At the r2SCAN level, intermetallic SrMg₂Au₂ (P4/mmm, No. 123) shows an absorptive part of the interband relative permittivity at 0.5 eV of 29, an absorptive part of the interband relative permittivity at 0.75 eV of 37, an absorptive part of the interband relative permittivity at 1 eV of 45, an absorptive part of the interband relative permittivity at 1.25 eV of 27, an absorptive part of the interband relative permittivity at 1.5 eV of 14 and an absorptive part of the interband relative permittivity at 2 eV of 7.0. According to r2SCAN+rVV10, barium scandium phosphide (Ba₂ScP₂) (Ibam, No. 72) has an absorptive part of the interband relative permittivity at 3 eV of 6.9 and an absorptive part of the interband relative permittivity at 5 eV of 7.5. According to r2SCAN, copper gold germanide (Cu₆AuGe₂) (P-62m, No. 189) has an absorptive part of the interband relative permittivity at 0.5 eV of 131, an absorptive part of the interband relative permittivity at 0.75 eV of 97, an absorptive part of the interband relative permittivity at 1 eV of 59, an absorptive part of the interband relative permittivity at 1.25 eV of 30, an absorptive part of the interband relative permittivity at 1.5 eV of 20 and an absorptive part of the interband relative permittivity at 2 eV of 13. At the r2SCAN level, V2Ru5P (Pbam) shows an absorptive part of the interband relative permittivity at 3 eV of 34 and an absorptive part of the interband relative permittivity at 5 eV of 12. According to r2SCAN, Ce2AgO2S2 (P-3m1) has an absorptive part of the interband relative permittivity at 3 eV of 4.3 and an absorptive part of the interband relative permittivity at 5 eV of 4.5. At the r2SCAN level, In2 Pt2 Rh1 Sn1 Y3 (Amm2, No. 38) shows an absorptive part of the interband relative permittivity at 3 eV of 14 and an absorptive part of the interband relative permittivity at 5 eV of 8.5. At the r2SCAN level, BaLaMg4Pt2 (Amm2) shows an absorptive part of the interband relative permittivity at 0.5 eV of 70, an absorptive part of the interband relative permittivity at 0.75 eV of 44, an absorptive part of the interband relative permittivity at 1 eV of 30, an absorptive part of the interband relative permittivity at 1.25 eV of 23, an absorptive part of the interband relative permittivity at 1.5 eV of 18 and an absorptive part of the interband relative permittivity at 2 eV of 18. At the r2SCAN level, intermetallic SrCaAg₄ (Imm2, No. 44) shows an absorptive part of the interband relative permittivity at 3 eV of 3.8 and an absorptive part of the interband relative permittivity at 5 eV of 3.9. According to r2SCAN, HgPt2Se3 (P-3m1) has an absorptive part of the interband relative permittivity at 0.5 eV of 45, an absorptive part of the interband relative permittivity at 0.75 eV of 30, an absorptive part of the interband relative permittivity at 1 eV of 17, an absorptive part of the interband relative permittivity at 1.25 eV of 21, an absorptive part of the interband relative permittivity at 1.5 eV of 17 and an absorptive part of the interband relative permittivity at 2 eV of 19. According to r2SCAN, intermetallic Hf₄Ga₃Al (Pmm2, No. 25) has an absorptive part of the interband relative permittivity at 3 eV of 12 and an absorptive part of the interband relative permittivity at 5 eV of 10. At the r2SCAN level, pyrite CuTe₂ shows an absorptive part of the interband relative permittivity at 3 eV of 9.3 and an absorptive part of the interband relative permittivity at 5 eV of 9.0. According to r2SCAN, europium iridium boride (EuIr₄B₄) (P4₂/n, No. 86) has an absorptive part of the interband relative permittivity at 0.5 eV of 41, an absorptive part of the interband relative permittivity at 0.75 eV of 26, an absorptive part of the interband relative permittivity at 1 eV of 20, an absorptive part of the interband relative permittivity at 1.25 eV of 20, an absorptive part of the interband relative permittivity at 1.5 eV of 19 and an absorptive part of the interband relative permittivity at 2 eV of 16. At the r2SCAN level, intermetallic BaGa₂Sn (Pnma, No. 62) shows an absorptive part of the interband relative permittivity at 0.5 eV of 66, an absorptive part of the interband relative permittivity at 0.75 eV of 42, an absorptive part of the interband relative permittivity at 1 eV of 30, an absorptive part of the interband relative permittivity at 1.25 eV of 30, an absorptive part of the interband relative permittivity at 1.5 eV of 28 and an absorptive part of the interband relative permittivity at 2 eV of 23. According to r2SCAN, intermetallic Mg₆AuGa (I4/mmm, No. 139) has an absorptive part of the interband relative permittivity at 0.5 eV of 125, an absorptive part of the interband relative permittivity at 0.75 eV of 76, an absorptive part of the interband relative permittivity at 1 eV of 66, an absorptive part of the interband relative permittivity at 1.25 eV of 45, an absorptive part of the interband relative permittivity at 1.5 eV of 32 and an absorptive part of the interband relative permittivity at 2 eV of 14. According to r2SCAN, Ca2Au4Al3Ge (P-4m2) has an absorptive part of the interband relative permittivity at 0.5 eV of 75, an absorptive part of the interband relative permittivity at 0.75 eV of 69, an absorptive part of the interband relative permittivity at 1 eV of 43, an absorptive part of the interband relative permittivity at 1.25 eV of 29, an absorptive part of the interband relative permittivity at 1.5 eV of 24 and an absorptive part of the interband relative permittivity at 2 eV of 13. According to r2SCAN, YPd2Sb (Fm-3m) has an absorptive part of the interband relative permittivity at 3 eV of 6.7 and an absorptive part of the interband relative permittivity at 5 eV of 11.